Ti7Ni (space group I4/mmm) by BEEF-vdW -> R at 589 nm 56.75 %, optical constant n at 589 nm 2.796, optical constant k at λ = 589 nm 3.383, optical constant n at 193 nm 1.166, optical constant k at λ = 193 nm 2.088
AlGaInN4Sc (space group P1), 2/2 SL by DFT (r2SCAN) -> R at 589 nm 18.52 %, optical constant n at 589 nm 2.511, optical constant k at λ = 589 nm 0.000, optical constant n at 193 nm 2.379, optical constant k at λ = 193 nm 1.663
Pd4Si (space group Cmmm) by DFT-LDA -> R at 589 nm 54.76 %, optical constant n at 589 nm 2.714, optical constant k at λ = 589 nm 3.194, optical constant n at 193 nm 1.367, optical constant k at λ = 193 nm 1.561
Cr4Mo3 (space group C2/m), biaxially strained by +2.25% in the (001) plane by MS2 -> R at 589 nm 62.30 %, optical constant n at 589 nm 4.070, optical constant k at λ = 589 nm 4.181, optical constant n at 193 nm 0.706, optical constant k at λ = 193 nm 2.814